Q: What does r²SCAN+D4 give for Ga2Al2PAs3 (Fmm2) (+1.5% biaxial strain in the (001) plane)?
A: The energy relative to the unstrained cell is 3.844 meV/atom and the mean in-plane stress, positive in tension is 1.837 GPa.

Task: estimate the CHGNet 0.3.0 (machine-learned potential) result for YGe2TaO8 (No. 119) (+4.5% uniaxial strain along [001], other dimensions held).
Answer: energy relative to the unstrained cell 27.81 meV/atom and uniaxial stress, positive in tension 15.64 GPa